Computed values

ordered Sc0.8Al0.2N (space group P63/mmc) by r2SCAN => theoretical band gap 0.72 eV
1L-PbI2/W(100) interface by r2SCAN+rVV10 with HSE06 band edges (remark: the sheet didn't stay whole; this method failed a lab check: a barrier's change between two contacts, against spectra) => E_F − E_v at the interface 1.319 eV
CaNiMn4N4 (space group P21/m) by r2SCAN => heat of formation -0.54 eV/atom
BaMgAuSn2 (space group I-4m2) by r2SCAN => real part of the dielectric function at 633 nm 4.8, Im(ε) at 633 nm 14